DFT results

Task: estimate the PBE+U result for CrInSrO4 in Pnma, No. 62.
Answer: net magnetic moment 0.00 μB/formula unit

Task: estimate the DFT-r2SCAN result for Ga2SrSb2 in R-3m, No. 166.
Answer: magnetic moment per formula unit 0.00 μB

Task: estimate the DFT-r2SCAN result for Al7Ru5Sc6 in P63/mcm, No. 193.
Answer: net moment per formula unit 0.46 μB

Q: What does r2SCAN+U give for Cu2NaRbF6 in Pmmm, No. 47?
A: The total spin moment per formula unit is 0.00 μB.